We ran PBE+D3(BJ) on AsF<sub>5</sub> [I4/m, no. 87] and found that its conventional cell volume is 164.6 Å³, its number of atoms in the cell is 12 and its volume per atom is 13.72 Å³.
We ran r2SCAN meta-GGA on ErIrSi3 [I4mm] and found that its unit cell volume (10 atoms) is 169.9 Å³.
We ran r2SCAN meta-GGA on Ba3NAs [P63/mmc] and found that its cell volume (Z = 2) is 305.3 Å³.
We ran r2SCAN meta-GGA on TiPTe [Immm, no. 71] and found that its unit cell volume is 242.9 Å³, its number of formula units Z is 4 and its volume per atom is 20.24 Å³.